AlSb was studied in DFT (PBE), where its volume of the conventional unit cell equals 240.8 Å³ and its number of atoms in the cell equals 8.
HoAu2Si2 [I4/mmm] was studied in DFT (PBEsol), where its unit cell volume (Z = 2) equals 178.6 Å³ and its volume per atom equals 17.86 Å³.